Computed values

crystal	symmetry	functional	result
Mg3BiSb	P3m1	r2SCAN+rVV10	vibrational Helmholtz energy A_vib at 50 K 26 meV per atom; vibrational Helmholtz energy A_vib at 100 K 20 meV per atom; vibrational Helmholtz energy A_vib at 200 K -4 meV per atom; vibrational Helmholtz energy A_vib at 298 K -39 meV per atom; vibrational Helmholtz energy A_vib at 600 K -190 meV per atom; vibrational Helmholtz energy A_vib at 1000 K -450 meV per atom
MnPtSnO6	P42nm	r2SCAN+U	vibrational Helmholtz energy A_vib at 50 K 76 meV per atom; vibrational Helmholtz energy A_vib at 100 K 75 meV per atom; vibrational Helmholtz energy A_vib at 200 K 68 meV per atom; vibrational Helmholtz energy A_vib at 298 K 54 meV per atom; vibrational Helmholtz energy A_vib at 600 K -22 meV per atom; vibrational Helmholtz energy A_vib at 1000 K -177 meV per atom
CaCuAs	P63/mmc	DFT (r2SCAN)	vibrational Helmholtz energy A_vib at 50 K 28 meV per atom; vibrational Helmholtz energy A_vib at 100 K 25 meV per atom; vibrational Helmholtz energy A_vib at 200 K 5 meV per atom; vibrational Helmholtz energy A_vib at 298 K -26 meV per atom; vibrational Helmholtz energy A_vib at 600 K -163 meV per atom; vibrational Helmholtz energy A_vib at 1000 K -405 meV per atom
GaPSeS3	P1	DFT (r2SCAN)	vibrational Helmholtz energy A_vib at 50 K 45 meV per atom; vibrational Helmholtz energy A_vib at 100 K 42 meV per atom; vibrational Helmholtz energy A_vib at 200 K 26 meV per atom; vibrational Helmholtz energy A_vib at 600 K -117 meV per atom; vibrational Helmholtz energy A_vib at 1000 K -330 meV per atom
NiZrTeO6	P-31c	r2SCAN+U	vibrational Helmholtz energy A_vib at 50 K 70 meV per atom; vibrational Helmholtz energy A_vib at 100 K 69 meV per atom; vibrational Helmholtz energy A_vib at 200 K 60 meV per atom; vibrational Helmholtz energy A_vib at 298 K 45 meV per atom; vibrational Helmholtz energy A_vib at 600 K -38 meV per atom; vibrational Helmholtz energy A_vib at 1000 K -202 meV per atom
LaHfTaO6	P-31c	DFT (r2SCAN)	vibrational Helmholtz energy A_vib at 50 K 63 meV per atom; vibrational Helmholtz energy A_vib at 100 K 60 meV per atom; vibrational Helmholtz energy A_vib at 200 K 49 meV per atom; vibrational Helmholtz energy A_vib at 298 K 30 meV per atom; vibrational Helmholtz energy A_vib at 600 K -64 meV per atom; vibrational Helmholtz energy A_vib at 1000 K -245 meV per atom
SrRh2As2	I4/mmm	DFT (r2SCAN)	vibrational Helmholtz energy A_vib at 50 K 27 meV per atom; vibrational Helmholtz energy A_vib at 100 K 22 meV per atom; vibrational Helmholtz energy A_vib at 200 K 0.0 meV per atom; vibrational Helmholtz energy A_vib at 298 K -33 meV per atom; vibrational Helmholtz energy A_vib at 600 K -178 meV per atom; vibrational Helmholtz energy A_vib at 1000 K -430 meV per atom
TiFeAl2	F-43m	DFT (r2SCAN)	vibrational Helmholtz energy A_vib at 50 K 47 meV per atom; vibrational Helmholtz energy A_vib at 100 K 46 meV per atom; vibrational Helmholtz energy A_vib at 200 K 35 meV per atom; vibrational Helmholtz energy A_vib at 298 K 15 meV per atom; vibrational Helmholtz energy A_vib at 600 K -87 meV per atom; vibrational Helmholtz energy A_vib at 1000 K -280 meV per atom
Ba4OF6	P63mc	DFT (r2SCAN)	vibrational Helmholtz energy A_vib at 50 K 31 meV per atom; vibrational Helmholtz energy A_vib at 100 K 26 meV per atom; vibrational Helmholtz energy A_vib at 200 K 5 meV per atom; vibrational Helmholtz energy A_vib at 298 K -26 meV per atom; vibrational Helmholtz energy A_vib at 600 K -166 meV per atom; vibrational Helmholtz energy A_vib at 1000 K -410 meV per atom
ThNCl (thorium nitride chloride)	P4/nmm	DFT (r2SCAN)	vibrational Helmholtz energy A_vib at 50 K 47 meV per atom; vibrational Helmholtz energy A_vib at 100 K 43 meV per atom; vibrational Helmholtz energy A_vib at 200 K 28 meV per atom; vibrational Helmholtz energy A_vib at 298 K 3 meV per atom; vibrational Helmholtz energy A_vib at 600 K -114 meV per atom; vibrational Helmholtz energy A_vib at 1000 K -325 meV per atom
SrMgNiF6	P-31c	r2SCAN+U	vibrational Helmholtz energy A_vib at 50 K 50 meV per atom; vibrational Helmholtz energy A_vib at 100 K 48 meV per atom; vibrational Helmholtz energy A_vib at 200 K 36 meV per atom; vibrational Helmholtz energy A_vib at 298 K 16 meV per atom; vibrational Helmholtz energy A_vib at 600 K -87 meV per atom; vibrational Helmholtz energy A_vib at 1000 K -280 meV per atom
Mn2Co21B6	Fm-3m	DFT (r2SCAN)	vibrational Helmholtz energy A_vib at 50 K 49 meV per atom; vibrational Helmholtz energy A_vib at 100 K 48 meV per atom; vibrational Helmholtz energy A_vib at 200 K 36 meV per atom; vibrational Helmholtz energy A_vib at 298 K 16 meV per atom; vibrational Helmholtz energy A_vib at 600 K -86 meV per atom; vibrational Helmholtz energy A_vib at 1000 K -279 meV per atom
monoclinic strontium metaniobate	-	DFT (r2SCAN)	vibrational Helmholtz energy A_vib at 50 K 67 meV per atom; vibrational Helmholtz energy A_vib at 100 K 65 meV per atom; vibrational Helmholtz energy A_vib at 200 K 56 meV per atom; vibrational Helmholtz energy A_vib at 298 K 40 meV per atom; vibrational Helmholtz energy A_vib at 600 K -47 meV per atom; vibrational Helmholtz energy A_vib at 1000 K -216 meV per atom
Li8TaO6	P-1	DFT (r2SCAN)	vibrational Helmholtz energy A_vib at 50 K 76 meV per atom; vibrational Helmholtz energy A_vib at 100 K 75 meV per atom; vibrational Helmholtz energy A_vib at 200 K 70 meV per atom; vibrational Helmholtz energy A_vib at 298 K 58 meV per atom; vibrational Helmholtz energy A_vib at 600 K -13 meV per atom; vibrational Helmholtz energy A_vib at 1000 K -162 meV per atom
GeO2 (germanium(IV) oxide)	I-4m2	DFT (r2SCAN)	vibrational Helmholtz energy A_vib at 50 K 79 meV per atom; vibrational Helmholtz energy A_vib at 100 K 77 meV per atom; vibrational Helmholtz energy A_vib at 200 K 67 meV per atom; vibrational Helmholtz energy A_vib at 298 K 51 meV per atom; vibrational Helmholtz energy A_vib at 600 K -33 meV per atom; vibrational Helmholtz energy A_vib at 1000 K -198 meV per atom
Cu2MnSnTe3S	Cm	r2SCAN+rVV10	vibrational Helmholtz energy A_vib at 50 K 25 meV per atom; vibrational Helmholtz energy A_vib at 100 K 18 meV per atom; vibrational Helmholtz energy A_vib at 200 K -7 meV per atom; vibrational Helmholtz energy A_vib at 298 K -43 meV per atom; vibrational Helmholtz energy A_vib at 600 K -197 meV per atom; vibrational Helmholtz energy A_vib at 1000 K -462 meV per atom
Ba2SiS4 (barium orthothiosilicate)	P21/m	r2SCAN+rVV10	vibrational Helmholtz energy A_vib at 50 K 38 meV per atom; vibrational Helmholtz energy A_vib at 100 K 34 meV per atom; vibrational Helmholtz energy A_vib at 200 K 15 meV per atom; vibrational Helmholtz energy A_vib at 298 K -14 meV per atom; vibrational Helmholtz energy A_vib at 600 K -144 meV per atom; vibrational Helmholtz energy A_vib at 1000 K -375 meV per atom
CuGe2P3	Imm2	DFT (r2SCAN)	vibrational Helmholtz energy A_vib at 50 K 46 meV per atom; vibrational Helmholtz energy A_vib at 100 K 43 meV per atom; vibrational Helmholtz energy A_vib at 200 K 30 meV per atom; vibrational Helmholtz energy A_vib at 600 K -102 meV per atom; vibrational Helmholtz energy A_vib at 1000 K -304 meV per atom
SrAg2GeSe2S2	C2	DFT (r2SCAN)	vibrational Helmholtz energy A_vib at 50 K 25 meV per atom; vibrational Helmholtz energy A_vib at 100 K 19 meV per atom; vibrational Helmholtz energy A_vib at 200 K -8 meV per atom; vibrational Helmholtz energy A_vib at 298 K -45 meV per atom; vibrational Helmholtz energy A_vib at 600 K -203 meV per atom; vibrational Helmholtz energy A_vib at 1000 K -471 meV per atom
HfV2F8	C2/m	r2SCAN+U	vibrational Helmholtz energy A_vib at 50 K 52 meV per atom; vibrational Helmholtz energy A_vib at 100 K 50 meV per atom; vibrational Helmholtz energy A_vib at 200 K 37 meV per atom; vibrational Helmholtz energy A_vib at 298 K 17 meV per atom; vibrational Helmholtz energy A_vib at 600 K -86 meV per atom; vibrational Helmholtz energy A_vib at 1000 K -279 meV per atom
V5Ge3	P63/mcm	DFT (r2SCAN)	vibrational Helmholtz energy A_vib at 50 K 40 meV per atom; vibrational Helmholtz energy A_vib at 100 K 38 meV per atom; vibrational Helmholtz energy A_vib at 200 K 25 meV per atom; vibrational Helmholtz energy A_vib at 298 K 2 meV per atom; vibrational Helmholtz energy A_vib at 600 K -111 meV per atom; vibrational Helmholtz energy A_vib at 1000 K -318 meV per atom
ZnGeSe2	P3m1	r2SCAN+rVV10	vibrational Helmholtz energy A_vib at 50 K 24 meV per atom; vibrational Helmholtz energy A_vib at 100 K 19 meV per atom; vibrational Helmholtz energy A_vib at 200 K -5 meV per atom; vibrational Helmholtz energy A_vib at 298 K -40 meV per atom; vibrational Helmholtz energy A_vib at 600 K -192 meV per atom; vibrational Helmholtz energy A_vib at 1000 K -452 meV per atom
Zr2FePtBi2	I-42d	DFT (r2SCAN)	vibrational Helmholtz energy A_vib at 50 K 27 meV per atom; vibrational Helmholtz energy A_vib at 100 K 22 meV per atom; vibrational Helmholtz energy A_vib at 200 K 1 meV per atom; vibrational Helmholtz energy A_vib at 298 K -31 meV per atom; vibrational Helmholtz energy A_vib at 600 K -174 meV per atom; vibrational Helmholtz energy A_vib at 1000 K -423 meV per atom
CaMnO3 (calcium manganese oxide)	Pnma	r2SCAN+U	vibrational Helmholtz energy A_vib at 50 K 68 meV per atom; vibrational Helmholtz energy A_vib at 100 K 68 meV per atom; vibrational Helmholtz energy A_vib at 200 K 61 meV per atom; vibrational Helmholtz energy A_vib at 298 K 47 meV per atom; vibrational Helmholtz energy A_vib at 600 K -31 meV per atom; vibrational Helmholtz energy A_vib at 1000 K -190 meV per atom
LaScTeO6	P-31c	DFT (r2SCAN)	vibrational Helmholtz energy A_vib at 50 K 68 meV per atom; vibrational Helmholtz energy A_vib at 100 K 66 meV per atom; vibrational Helmholtz energy A_vib at 200 K 57 meV per atom; vibrational Helmholtz energy A_vib at 298 K 40 meV per atom; vibrational Helmholtz energy A_vib at 600 K -46 meV per atom; vibrational Helmholtz energy A_vib at 1000 K -215 meV per atom
AgCuAl2Se4	I-42m	DFT (r2SCAN)	vibrational Helmholtz energy A_vib at 50 K 32 meV per atom; vibrational Helmholtz energy A_vib at 100 K 27 meV per atom; vibrational Helmholtz energy A_vib at 200 K 6 meV per atom; vibrational Helmholtz energy A_vib at 298 K -26 meV per atom; vibrational Helmholtz energy A_vib at 600 K -166 meV per atom; vibrational Helmholtz energy A_vib at 1000 K -411 meV per atom
Tb2SiO4Se	Pbcm	DFT (r2SCAN)	vibrational Helmholtz energy A_vib at 50 K 68 meV per atom; vibrational Helmholtz energy A_vib at 100 K 66 meV per atom; vibrational Helmholtz energy A_vib at 200 K 54 meV per atom; vibrational Helmholtz energy A_vib at 298 K 35 meV per atom; vibrational Helmholtz energy A_vib at 600 K -59 meV per atom; vibrational Helmholtz energy A_vib at 1000 K -239 meV per atom
SrVMoO6	P1	r2SCAN+U	vibrational Helmholtz energy A_vib at 50 K 68 meV per atom; vibrational Helmholtz energy A_vib at 100 K 66 meV per atom; vibrational Helmholtz energy A_vib at 200 K 56 meV per atom; vibrational Helmholtz energy A_vib at 298 K 38 meV per atom; vibrational Helmholtz energy A_vib at 600 K -51 meV per atom; vibrational Helmholtz energy A_vib at 1000 K -224 meV per atom
MgMnO3	Pnma	r2SCAN+U	vibrational Helmholtz energy A_vib at 50 K 76 meV per atom; vibrational Helmholtz energy A_vib at 100 K 75 meV per atom; vibrational Helmholtz energy A_vib at 200 K 70 meV per atom; vibrational Helmholtz energy A_vib at 298 K 58 meV per atom; vibrational Helmholtz energy A_vib at 600 K -13 meV per atom; vibrational Helmholtz energy A_vib at 1000 K -161 meV per atom
K2MoS4	Pnma	r2SCAN+rVV10	vibrational Helmholtz energy A_vib at 50 K 33 meV per atom; vibrational Helmholtz energy A_vib at 100 K 28 meV per atom; vibrational Helmholtz energy A_vib at 200 K 5 meV per atom; vibrational Helmholtz energy A_vib at 298 K -28 meV per atom; vibrational Helmholtz energy A_vib at 600 K -171 meV per atom; vibrational Helmholtz energy A_vib at 1000 K -419 meV per atom
BaCa4Co2N4	P4/ncc	DFT (r2SCAN)	vibrational Helmholtz energy A_vib at 50 K 50 meV per atom; vibrational Helmholtz energy A_vib at 100 K 47 meV per atom; vibrational Helmholtz energy A_vib at 200 K 34 meV per atom; vibrational Helmholtz energy A_vib at 298 K 12 meV per atom; vibrational Helmholtz energy A_vib at 600 K -95 meV per atom; vibrational Helmholtz energy A_vib at 1000 K -294 meV per atom
Ba2Se3	C2/m	r2SCAN+rVV10	vibrational Helmholtz energy A_vib at 50 K 17 meV per atom; vibrational Helmholtz energy A_vib at 100 K 9 meV per atom; vibrational Helmholtz energy A_vib at 200 K -22 meV per atom; vibrational Helmholtz energy A_vib at 298 K -65 meV per atom; vibrational Helmholtz energy A_vib at 600 K -241 meV per atom; vibrational Helmholtz energy A_vib at 1000 K -535 meV per atom